{"compound": "ReSTe", "space_group": "P6̄m2, #187", "method": "rVV10", "conventional cell volume (Z = 2) [Å³]": 132.3}
{"compound": "In₂NP", "space_group": "P3m1, #156", "method": "GGA-PBEsol", "unit cell volume [Å³]": 80.52, "number of atoms in the cell": 4}
{"compound": "Al₁₆Ir₇Gd₆", "space_group": "Fm3̄m, #225", "method": "PBE+U", "unit cell volume [Å³]": 2044, "number of formula units Z": 4, "volume per atom [Å³]": 17.62}
{"compound": "GaInLa₂O₆", "space_group": "R3̄, #148", "method": "r2SCAN meta-GGA", "cell volume V (hexagonal axes, 30 atoms) [Å³]": 387.3}
{"compound": "InNiBi₂O₆", "space_group": "Pc, #7", "method": "r2SCAN+U", "unit cell volume (20 atoms) [Å³]": 256.0}
{"compound": "InBiBa₂S₅", "space_group": "Cmc2₁, #36", "method": "PBE+D3", "unit cell volume (Z = 4) [Å³]": 965.5, "volume per atom [Å³]": 26.82}
{"compound": "Al₂Cu₂Co₃", "space_group": "R3m, #160", "method": "MACE-MPA-0 (machine-learned potential)", "volume of the unit cell (hexagonal axes) [Å³]": 262.5, "number of atoms in the cell": 21}
{"compound": "Sc2In2SbTe3", "space_group": "Imm2", "method": "PET-OMat-S (machine-learned potential)", "unit cell volume [Å³]": 476.9, "number of atoms in the cell": 16}
{"compound": "Au₃PS₄", "space_group": "P4̄3m, #215", "method": "r2SCAN meta-GGA", "unit cell volume [Å³]": 169.1, "number of formula units Z": 1}
{"compound": "Al₃Pt₂", "space_group": "P3̄m1, #164", "method": "MEAM (force field)", "conventional cell volume [Å³]": 81.16, "number of formula units Z": 1}
{"compound": "GaIn₂AsSb₂", "space_group": "Imm2, #44", "method": "PET-OMat-S (machine-learned potential)", "unit cell volume [Å³]": 383.0, "number of formula units Z": 2}
{"compound": "LuRu2RhB2", "space_group": "Cmmm", "method": "r2SCAN meta-GGA", "unit cell volume (Z = 2) [Å³]": 154.1, "volume per atom [Å³]": 12.84}
{"compound": "PbK₂IF₆", "space_group": "Fm3̄m, #225", "method": "PET-MAD-S 1.6 (machine-learned potential)", "cell volume V (Z = 4) [Å³]": 979.6}
{"compound": "IrCdSi₃", "space_group": "I4mm, #107", "method": "GGA-PBEsol", "volume of the conventional unit cell (Z = 2) [Å³]": 162.0}
{"compound": "AlTa₂C MAX phase", "method": "HSE03", "conventional cell volume (Z = 2) [Å³]": 114.2}
{"compound": "Li2SnO3", "space_group": "Cmc21", "method": "rigid-ion Morse (force field)", "volume of the conventional unit cell (Z = 4) [Å³]": 285.2}
{"compound": "Ga₃MoZr", "space_group": "Pc, #7", "method": "GGA-PBEsol", "unit cell volume [Å³]": 320.4, "number of formula units Z": 4}
{"compound": "OsO2(OH)2", "space_group": "P21/c", "method": "r2SCAN meta-GGA", "conventional cell volume (Z = 2) [Å³]": 133.6, "volume per atom [Å³]": 9.540}
{"compound": "NaCsCl₂", "space_group": "P4/nmm, #129", "method": "HSE06 hybrid DFT", "unit cell volume [Å³]": 271.5, "number of formula units Z": 2, "volume per atom [Å³]": 33.93}
{"compound": "Hg₃O₆S", "space_group": "Cm, #8", "method": "r2SCAN+rVV10", "volume of the conventional unit cell (Z = 2) [Å³]": 288.8}
{"compound": "layered LiTiS2", "space_group": "P-3m1", "method": "GGA-PBEsol", "cell volume V [Å³]": 61.52, "number of formula units Z": 1, "volume per atom [Å³]": 15.38}
{"compound": "beta-CoO₂H", "method": "r2SCAN+U", "volume of the conventional unit cell (hexagonal axes) [Å³]": 91.08, "number of atoms in the cell": 12, "volume per atom [Å³]": 7.590}
{"compound": "alpha-Co₂Si", "method": "GGA-PBEsol", "unit cell volume [Å³]": 123.0, "number of atoms in the cell": 12}
{"compound": "Al₄NP₂Bi", "space_group": "Pmm2, #25", "method": "r2SCAN meta-GGA", "unit-cell volume (Z = 1) [Å³]": 156.1, "volume per atom [Å³]": 19.51}